First-principles data

Task: estimate the DFT (PBEsol) result for tetragonal Nb₂MoSe (P4/nmm, #129).
Answer: logarithmic mean energy of the phonons that couple 16.2 meV, London penetration depth without defects 77 nm, coherence length without defects 35 nm, spread of the superconducting gap over the Fermi surface 83 % and product of λ and the phonons' mean square energy 295 meV²

Q: What does DFT (PBEsol) give for tetragonal CdSc₈S₄ (I4/m, #87)?
A: The logarithmic mean energy of the phonons that couple is 15.9 meV, the London penetration depth without defects is 120 nm, the coherence length without defects is 732 nm and the product of λ and the phonons' mean square energy is 173 meV².

Task: estimate the DFT (r2SCAN) result for rhombohedral Al₇B₁₈ (R3̄m, #166) (spin-orbit: if heavy).
Answer: logarithmic mean energy of the phonons that couple 56.5 meV, London penetration depth without defects in r2SCAN, with any correction for spin-orbit coupling 35 nm, coherence length without defects in r2SCAN, with any correction for spin-orbit coupling 367 nm, spread of the superconducting gap over the Fermi surface in r2SCAN, with any correction for spin-orbit coupling 75 % and product of λ and the phonons' mean square energy in r2SCAN, with any correction for spin-orbit coupling 2389 meV²

Task: estimate the DFT (r2SCAN) result for Sc5O7 (C2/m).
Answer: logarithmic mean energy of the phonons that couple 40.8 meV and product of λ and the phonons' mean square energy in r2SCAN 605 meV²